formula, symmetry, method, result
Na3LiO4, #38, vdW-DF3-opt2, volume of the unit cell (16 atoms) 223.0 Å³; volume per atom 13.94 Å³
NbSiC2, #115, r2SCAN, volume of the unit cell 49.50 Å³; number of atoms in the cell 4; volume per atom 12.38 Å³
La9Sc7O24, P-1, r2SCAN, volume of the unit cell 553.6 Å³; number of atoms in the cell 40
TlSe-type TlInTe2, -, r2SCAN, volume of the unit cell (Z = 4) 545.6 Å³
Ni4Si3, Pnma, r2SCAN, volume of the unit cell (28 atoms) 328.7 Å³
MnInSi, #62, PBEsol, volume of the unit cell 176.5 Å³; number of atoms in the cell 12
InAl2Sn, #225, LDA, volume of the unit cell 342.5 Å³; number of formula units Z 4
BaPbAu2As2, P-3m1, PET-OMAD-S (machine-learned potential), volume of the unit cell 148.5 Å³; number of atoms in the cell 6; volume per atom 24.75 Å³
Na5I4Cl, #36, PBE, volume of the unit cell 1359 Å³; number of formula units Z 4
As3AlN3P, #156, r2SCAN, volume of the unit cell (Z = 1) 141.7 Å³; volume per atom 17.71 Å³
Sc5RhPt4, #123, r2SCAN, volume of the unit cell 175.6 Å³; number of atoms in the cell 10
Hf2NiAu3, #99, r2SCAN, volume of the unit cell (Z = 1) 103.6 Å³
Na2Zr6C5, #164, r²SCAN+rVV10, volume of the unit cell 220.6 Å³; number of atoms in the cell 13; volume per atom 16.97 Å³
HgGaSeBr, P3m1, r²SCAN+rVV10, volume of the unit cell 114.9 Å³; number of formula units Z 1
Pt2Ti2SiGe, #99, PET-OMat-S (machine-learned potential), volume of the unit cell 94.97 Å³; number of formula units Z 1; volume per atom 15.83 Å³
BiTaO2Se2, #156, PBE+D3(BJ), volume of the unit cell (Z = 1) 112.6 Å³